Computed values

MACE-MPA-0 (machine-learned potential) run on TiSn3O8 in Immm finished: conventional cell volume (24 atoms) = 290.4 Å³
DFT-PBEsol run on MgTiPt2 in P4/mmm finished: conventional cell volume (Z = 1) = 60.93 Å³, volume per atom = 15.23 Å³
DFT-r2SCAN run on Pt6SnPb5 in R32 finished: conventional cell volume (hexagonal axes, Z = 3) = 790.9 Å³
DFT-r2SCAN run on TlCuZrS3 in Cmcm finished: conventional cell volume = 520.8 Å³, number of atoms in the cell = 24, volume per atom = 21.70 Å³